Compound; Symmetry; Case; Method; Remark; Result
hafnium silicate (HfSiO4); I41/amd; -1% uniaxial strain along [001]; GGA-PBEsol; doubtful: two programs disagree under PBEsol; mean electron mass 3.02 m_e
LiCaUF8; I-4; -; r2SCAN+U; -; "shear modulus 11.1 GPa; Young's modulus 30.9 GPa; Poisson ratio 0.39; density 4.86 g/cm³; hydrostatic bulk modulus 47.3 GPa; universal anisotropy index 16"
BaAuZn2Si; I4mm; -; DFT-LDA; -; lowest optical phonon at the zone centre (negative if imaginary) 80.40 cm⁻¹
K2LiMnH6; P-3m1; -; r2SCAN with spin–orbit coupling; -; spin magnetisation 0.17 T
thallium indium disulfide-III(10-10) surface; P63/mmc; -; r2SCAN+rVV10; -; "surface semilocal ionisation energy 4.50 eV; surface semilocal electron affinity 4.05 eV"
C6H16Cl6N4O4Re; P-1; -; r2SCAN+rVV10; -; "energy above hull 139 meV/atom; cohesive energy 4.14 eV/atom; density 2.38 g/cm³; formation energy with spin-orbit coupling -0.626 eV/atom"
Nb2Pd9Te; P4/mmm; -; r²SCAN; -; "states at the Fermi level per eV per atom of its element (Nb 4d) 0.79; states at the Fermi level per eV per atom of its element (Pd 4d) 0.15; states at the Fermi level per eV per atom of its element (Te 5s) 0.084; states at the Fermi level per eV per atom of its element (Te 5p) 0.36"
LaMnInTe3; Cmcm; -; r2SCAN+rVV10; -; largest spin moment within a sphere 4.27 μB
BaMgS2; Cmcm; -; r2SCAN and r2SCAN+rVV10; has imaginary modes; "electronic permittivity 4.41; refractive index 2.10; birefringence 0.032; reflectance below the gap 0.126; electronic polarisability 13.2 Å³ per formula unit; highest polar longitudinal frequency 448 cm-1"
MgHf4Co5; P4/mmm; -; r²SCAN; -; net moment 0.00 μB/atom
triclinic silver dimolybdate; -; Mo vacancy defect (VMo), site 2i at 0.33 0.32 0.75; r2SCAN with HSE06 band edges; further charges may be stable; "unpaired electrons (charge 0) 0.00; unpaired electrons (charge -1) 1; unpaired electrons (charge -2) 2; unpaired electrons (charge -5) 1; unpaired electrons (charge -6) 0.00"
LaAgGa2; Pnma; -; r²SCAN; -; "electrons per atom (filled shells, Ga 4s) 1.1; band centre from the Fermi level (filled shells, Ga 4s) -6.65 eV; electrons per atom (filled shells, Ga 4p) 2.1; band centre from the Fermi level (filled shells, Ga 4p) -2.88 eV"
BaBe2Si2O7; Pmn21; Al dopant on a Be site (AlBe); DD-RSH-CAM; -; "transition level above valence band (+1/-1) 7.96 eV; transition level below conduction band (+1/-1) 1.91 eV; transition level above valence band (-1/-3) 9.16 eV; transition level below conduction band (-1/-3) 0.71 eV"
Na3Dy2HoS6; C2/m; -; r²SCAN; -; "hole mass (along a) 0.78 m_e; hole mass (along b) 0.78 m_e; hole mass (normal to the ab plane) 2.7 m_e"
ScZn2Al; P4/mmm; -; r²SCAN; -; "width of hyperbolic range 0.00 eV; mean interband ε2 from 800 to 2500 nm 24"
Yb2Cu(SO4)2(TeO3)2; P-1; -; r2SCAN+U; -; "field gradient Vzz (S) -1.60 ×10²¹ V/m²; field gradient's asymmetry (S) 0.21; quadrupole coupling size (S) 2.69 MHz; highest NQR line (S) 1.36 MHz"